formula & symmetry & system & theory & result \\
\hline
CaMnRuO$_6$ & P312, No. 149 & - & r²SCAN+U & optical dielectric constant (real part, 633 nm) 9.6; imaginary part of the dielectric constant at a wavelength of 633 nm 5.7 \\
LaCr$_2$Si$_2$C(001) slab & P4/mmm, No. 123 & a half layer of La termination above Si & DFT (r2SCAN) & mean of the two principal surface stresses (tension positive) 1.8 N/m \\